Calculated properties

Crystal  Symmetry  Theory  Result
CsAlS₂  C2/c  r2SCAN  unit cell volume 503.0 Å³; number of formula units Z 4
Mg₆IrAg₂  P3̄m1  r2SCAN  unit-cell volume (Z = 1) 164.5 Å³; volume per atom 18.28 Å³
KCuTiN2  P-4m2  PBEsol  volume of the conventional unit cell 77.27 Å³; number of formula units Z 1; volume per atom 15.45 Å³
SrCaNb2O6  P4mm  PBEsol  volume of the unit cell 130.7 Å³; number of formula units Z 1; volume per atom 13.07 Å³
Mg₃Zn₃SnO₈  C2/m  SevenNet-l3i5 (machine-learned potential)  volume of the unit cell (30 atoms) 329.5 Å³
ScBr₃  R3̄  HSE06+D3  volume of the conventional unit cell (hexagonal axes, Z = 6) 765.5 Å³; volume per atom 31.90 Å³
InBN₂  I4̄2d  optB86b-vdW  unit cell volume 155.2 Å³; number of atoms in the cell 16
La₆ZrNbBi₁₀  P3̄1m  r2SCAN  cell volume V 547.4 Å³; number of formula units Z 1
Ge₂TeI₂  R3̄m  rev-vdW-DF2  unit cell volume (hexagonal axes) 483.3 Å³; number of atoms in the cell 15
Sr₂SnB₆S₁₂  Cc  r2SCAN  unit cell volume 1875 Å³; number of atoms in the cell 84; volume per atom 22.32 Å³
Sc₄SeS₂  R3̄m  rVV10  cell volume (hexagonal axes, Z = 3) 422.9 Å³; volume per atom 20.14 Å³
K  Im-3m  r2SCAN+D4  unit cell volume (2 atoms) 151.1 Å³